First-principles data

When SrNi2(PO4)2 (R-3) is calculated with r2SCAN+U, the mean Bader basin volume (Sr) is 17.5 Å³, the mean Bader basin volume (Ni) is 8.3 Å³, the mean Bader basin volume (P) is 2.8 Å³ and the mean Bader basin volume (O) is 13.3 Å³.
When ScCu2Sn3 (P6/mmm) (cell parameters taken from ScCu2Al3) is calculated with PET-OMat-S (machine-learned potential), the lowest optical phonon at the zone centre (negative if imaginary) is -120.8 cm⁻¹.
When Tl2PbTe2 (R-3m) is calculated with r2SCAN+rVV10, the electron mass (in the ab plane) is 0.25 m_e and the electron mass (along c) is 0.098 m_e.
We ran r²SCAN on Y2AgAu4Ga3 (P-4m2) and found that its interband ε2 (0.5 eV) is 94, its interband ε2 (0.75 eV) is 52, its interband ε2 (1 eV) is 28, its interband ε2 (1.25 eV) is 16, its interband ε2 (1.5 eV) is 17 and its interband ε2 (2 eV) is 8.6.
When Pt2ZnGe2 (P-3m1) (under an applied pressure of 8 GPa) is calculated with HSE, the calculated band gap is 0.00 eV.
When Ta6Nb5Sb (Immm) is calculated with r²SCAN, the electrons per atom (filled shells, Ta 5d) is 4.0, the band centre from the Fermi level (filled shells, Ta 5d) is -1.75 eV, the electrons per atom (filled shells, Nb 4d) is 4.3, the band centre from the Fermi level (filled shells, Nb 4d) is -1.75 eV, the electrons per atom (filled shells, Sb 5s) is 1.4 and the band centre from the Fermi level (filled shells, Sb 5s) is -10.85 eV.
We ran r2SCAN+rVV10 on cubic AlSb (110) on orthorhombic Pb3O4 (100) and found that its work of separation is 1.60 J/m², its shortest distance across is 1.73 Å and its interface dipole is -0.28 eV.
When Y8Zr (I4/mmm) is calculated with r²SCAN, the density is 4.62 g/cm³.
When Ag7Te2S2 (C2/m) is calculated with r²SCAN, the permittivity at 633 nm (ε1) is 7.2 and the permittivity at 633 nm (ε2) is 5.7.
When Ag2CrO2(PO4) (C2/m) is calculated with r2SCAN+U, the energy above hull is 61 meV/atom and the density is 5.37 g/cm³.
We ran r2SCAN+U on LiBiCu2O4 (P4/nmm) and found that its nearest neighbours (Cu–O) is 1.95 Å, its nearest neighbours (Li–O) is 1.96 Å and its nearest neighbours (Bi–O) is 2.16 Å.
We ran r2SCAN+rVV10 on In2BiP (I-42d) and found that its density is 6.29 g/cm³, its energy above competing phases is 37 meV/atom, its cohesive energy is 3.00 eV/atom and its states at Fermi level is 0.00 per eV per atom.
When CoPt2Zn (Cmmm) is calculated with r²SCAN, the largest spin moment within a sphere is 2.18 μB.
When C5H13N3O4S (P-1) is calculated with r2SCAN+rVV10, the field gradient Vzz (S) is -22.8 ×10²¹ V/m², the field gradient's asymmetry (S) is 0.84, the quadrupole coupling size (S) is 38.2 MHz and the highest NQR line (S) is 21.2 MHz.
We ran r2SCAN with HSE06 band edges on substitutional As on the Si site in monoclinic La2SiO5 (growth conditions most conducive to defect formation) and found that its formation energy with Fermi level at valence band top (charge +1) is -2.50 eV, its formation energy with Fermi level at valence band top (charge 0) is 1.51 eV, its formation energy with Fermi level at valence band top (charge -1) is 4.43 eV, its formation energy with Fermi level at valence band top (charge -2) is 9.69 eV and its formation energy with Fermi level at valence band top (charge -3) is 14.06 eV.
When Ag on the Hf site in CsAgHfTe3 (P21/m) (growth conditions most conducive to defect formation) is calculated with r2SCAN+rVV10 with HSE06 band edges, the formation energy with Fermi level at valence band top (charge -3) is 2.46 eV.
When Mg2GaSi (P21/m) is calculated with r²SCAN, the absorption of a small sphere in water (400 to 700 nm) is 5.9 μm²/μm³ and the absorption of a small sphere in water (700 to 1350 nm) is 6.8 μm²/μm³.
We ran r2SCAN+rVV10 on Rb6OBr4 (R-3c) and found that its net magnetic moment is 0.00 μB per atom.
When La3RuAl3Si2 (P-62m) is calculated with r²SCAN, the volume is 22.1 Å³ per atom.
We ran r²SCAN on Sc3Ni2Ag3 (P-62m) and found that its field gradient Vzz (Sc) is 1.98 ×10²¹ V/m², its field gradient's asymmetry (Sc) is 0.31, its quadrupole coupling size (Sc) is 10.5 MHz, its highest NQR line (Sc) is 2.23 MHz, its field gradient Vzz (Ni) is 5.02 ×10²¹ V/m² and its field gradient's asymmetry (Ni) is 0.00.
We ran r²SCAN on Ag6Au5Ga (Immm) and found that its mean Bader charge (Ag) is 0.16 e, its mean Bader charge (Au) is -0.29 e and its mean Bader charge (Ga) is 0.50 e.
When MnInCrS4 (Imma) is calculated with r²SCAN, the elastic constant (C11) is 126 GPa, the elastic constant (C12) is 43.8 GPa, the elastic constant (C13) is 59.2 GPa, the elastic constant (C22) is 133 GPa, the elastic constant (C23) is 68.5 GPa and the elastic constant (C33) is 114 GPa.
When Mg2LaAg2 (I4/mmm) is calculated with vdW-DF-cx, the density of states within about 0.2 eV of the Fermi level is 0.698 states/eV per atom.
We ran r²SCAN on Ba2PuTiO6 (Fm-3m) and found that its calculated band gap is 1.23 eV.
We ran HSE on Cu4Zn2Si2TeSe7 (Cc) (middle pair) and found that its calculated widest gap near the Fermi level is 1.735 eV, its calculated gap between filled and empty levels is 1.735 eV and its interaction energy of the pair (negative for attraction) is -0.047 eV.
When ZnZrO3 (R3c) is calculated with GGA-PBEsol, the shear modulus (Hill average) is 68.85 GPa, the Young's modulus (Hill average) is 182.4 GPa, the elastic constant C11 is 288.5 GPa, the elastic constant C12 is 150.7 GPa and the elastic constant C13 is 118.7 GPa.
When substitutional vanadium on the Hf site in HfTiMoSi6 (P2) (site fraction 1/4) is calculated with r²SCAN, the density of states within about 0.4 eV of the Fermi level is 0.286 states/eV per atom.
When Zr3TiMn8 (P1) is calculated with r²SCAN, the shear modulus is 72.4 GPa, the Young's modulus is 167 GPa, the Poisson ratio is 0.16, the density is 6.56 g/cm³, the hydrostatic bulk modulus is 80.8 GPa and the universal anisotropy index is 0.06.
We ran r²SCAN on CaLa2In2 (P4/mbm) (remark: metallic, and in good metals electrons carry most of the heat) and found that its bulk over shear modulus is 2.02, its longitudinal sound speed is 3.68 km/s, its transverse sound speed is 2.01 km/s, its mean sound speed is 2.24 km/s, its Debye temperature is 206 K and its minimum lattice thermal conductivity is 0.41 W/(m K).
We ran PET-OMat-S+D3(BJ) (machine-learned potential) on Ba2AlNbO6 (Fm-3m) (-2.4% uniaxial strain along [111]) and found that its energy relative to the unstrained cell is 7.131 meV/atom and its uniaxial stress, positive in tension is -7.457 GPa.
When ZrFe6Al6 (Immm) is calculated with r²SCAN, the elastic constant (C44) is 60.6 GPa, the elastic constant (C55) is 110 GPa and the elastic constant (C66) is 69.2 GPa.
We ran GGA-PBEsol on Ru4PtNi (Cmmm) and found that its density is 13.76 g/cm³, its mean distance to the nearest neighbour is 2.598 Å, its lattice constant a is 3.743 Å, its lattice constant b is 11.34 Å, its lattice constant c is 3.741 Å and its mean distance from the Ru site to its 12 nearest neighbours is 2.642 Å.